Computed values

Task: estimate the r2SCAN+rVV10 result for MgZrTe2IBr (P3m1).
Answer: unit cell volume (Z = 1) 186.6 Å³

Q: What does vdW-DF-cx give for PbSbO2I (Cmcm)?
A: The cell volume V (Z = 4) is 428.4 Å³ and the volume per atom is 21.42 Å³.

Task: estimate the MACE-MPA-0 (machine-learned potential) result for rhombohedral zirconium titanium carbide ZrTiC₂ (R3̄m).
Answer: unit cell volume (hexagonal axes, 12 atoms) 141.4 Å³ and volume per atom 11.78 Å³

Q: What does r2SCAN give for tetragonal rubidium lithium fluoride RbLi₂F₃ (I4/mmm)?
A: The unit-cell volume is 145.4 Å³ and the number of formula units Z is 2.

Q: What does PBEsol give for Cs4Cu3AgPo4 (I-42m)?
A: The cell volume is 812.7 Å³, the number of formula units Z is 2 and the volume per atom is 33.86 Å³.

Task: estimate the r2SCAN+rVV10 result for monoclinic platinum phosphide Pt₃P₄ (Cc).
Answer: volume of the conventional unit cell (84 atoms) 1315 Å³

Task: estimate the PET-OMAD-S (machine-learned potential) result for CaLaAgCu (F-43m).
Answer: conventional cell volume (Z = 4) 385.8 Å³

Q: What does r2SCAN give for monoclinic EuSbO₄ (P2/c)?
A: The volume of the unit cell (12 atoms) is 158.0 Å³ and the volume per atom is 13.17 Å³.

Task: estimate the GFN1-xTB (tight binding) result for trigonal CSi₃ (P3).
Answer: unit cell volume (Z = 3) 191.2 Å³

Q: What does PBE+D3(BJ) give for trigonal zirconium selenide ZrSe₂ (P3̄m1)?
A: The unit-cell volume (Z = 1) is 72.64 Å³.

Task: estimate the r2SCAN result for VCrC2 (P63/mmc).
Answer: volume of the unit cell 69.68 Å³ and number of atoms in the cell 8

Task: estimate the r2SCAN result for Sc6Ge (P63/m).
Answer: cell volume 314.3 Å³ and number of atoms in the cell 14

Task: estimate the revPBE+D3 result for rock-salt YbS.
Answer: volume of the unit cell (Z = 4) 163.4 Å³ and volume per atom 20.42 Å³

Q: What does PBEsol give for orthorhombic zirconium titanium oxide ZrTi₃O₈ (Cmmm)?
A: The volume of the unit cell is 261.8 Å³ and the number of formula units Z is 2.

Q: What does revPBE+D3 give for hexagonal Zr-Ir-Sn compound ZrIrSn (P6̄2c)?
A: The volume of the conventional unit cell is 335.0 Å³ and the number of atoms in the cell is 18.

Task: estimate the PBEsol result for cubic yttrium rhodium carbide YRh₃C (Pm3̄m).
Answer: unit-cell volume (Z = 1) 70.04 Å³